Calculated properties

WC predicts that Ga2SSe2 (Immm, #71) has a unit cell volume of 205.4 Å³, a number of atoms in the cell of 10 and a volume per atom of 20.54 Å³.
r2SCAN meta-GGA gives Ti5CuSb3 (P63/mcm, #193) a unit cell volume (Z = 2) of 314.6 Å³.
r2SCAN meta-GGA predicts that KP2 (Fd-3m, #227) has a unit cell volume (Z = 8) of 483.4 Å³.
PBE+D3(BJ) predicts that InGa3Te4 (P3m1, #156) has a unit cell volume of 249.7 Å³ and a number of formula units Z of 1.
r2SCAN meta-GGA predicts that TiMo5RuAg (Pmm2, #25) has a unit cell volume (8 atoms) of 124.5 Å³.
r2SCAN+rVV10 gives Th2Te5 (I4/mmm, #139) a unit cell volume (Z = 2) of 445.2 Å³ and a volume per atom of 31.80 Å³.
DFT (PBEsol) gives Pd5PtSn8 (P2/m, #10) a unit cell volume (Z = 1) of 291.3 Å³.
r2SCAN+rVV10 predicts that NiScSe (I4/mmm, #139) has a unit cell volume (12 atoms) of 235.8 Å³ and a volume per atom of 19.65 Å³.
DFT (PBE) predicts that CdIn2HfO6 (P-6m2) has a unit cell volume of 144.0 Å³, a number of formula units Z of 1 and a volume per atom of 14.40 Å³.
vdW-DF-cx predicts that ThSbTe (P4/nmm, #129) has a unit cell volume (Z = 2) of 175.1 Å³ and a volume per atom of 29.19 Å³.
DFT (PBEsol) gives Ca2V2O7 (C2/m, #12) a unit cell volume (Z = 2) of 321.5 Å³ and a volume per atom of 14.61 Å³.
r2SCAN meta-GGA predicts that YGeSe (P4/nmm, #129) has a unit cell volume of 135.4 Å³ and a number of formula units Z of 2.
r2SCAN meta-GGA gives NbMoSi (P-62m, #189) a unit cell volume (Z = 3) of 138.3 Å³ and a volume per atom of 15.37 Å³.
BLYP predicts that YAg2Pb2 (I4/mmm, #139) (remark: doubtful: it relaxed to a cell whose proportions differ from the given one's by over 8%) has a unit cell volume (Z = 2) of 281.2 Å³ and a volume per atom of 28.12 Å³.
PET-OMAD-S (machine-learned potential) gives SrLaCuSe3 (P21/m) a unit cell volume (Z = 2) of 320.7 Å³ and a volume per atom of 26.73 Å³.
DFT (PBEsol) predicts that MgHgSe2 (Pmn21, #31) has a unit cell volume of 220.0 Å³, a number of formula units Z of 2 and a volume per atom of 27.50 Å³.
MEAM (force field) gives CoCu (P-6m2, #187) a unit cell volume (2 atoms) of 23.22 Å³.
DFT (PBEsol) gives SmIr2Si2 (I4/mmm, #139) a unit cell volume (Z = 2) of 166.4 Å³.
SevenNet-0 (machine-learned potential) predicts that Pt2Fe2NiSi2 (Cm, #8) has a unit cell volume of 179.4 Å³, a number of formula units Z of 2 and a volume per atom of 12.82 Å³.
PET-MAD-S 1.6 (machine-learned potential) predicts that Y3ScGa2N6 (Pmmm) has a unit cell volume of 153.1 Å³ and a number of formula units Z of 1.
r2SCAN meta-GGA predicts that PtIn6 (P4/mmm, #123) has a unit cell volume (Z = 1) of 171.4 Å³.
DFT (PBE) predicts that Hf2NbMoN4 (P3m1, #156) has a unit cell volume of 90.26 Å³ and a number of formula units Z of 1.
DFT (PBEsol) gives CrFe2AuN (P4/mmm, #123) a unit cell volume (5 atoms) of 56.45 Å³ and a volume per atom of 11.29 Å³.
DFT (PBEsol) gives Mg3CdF8 (Immm, #71) a unit cell volume of 289.2 Å³ and a number of formula units Z of 2.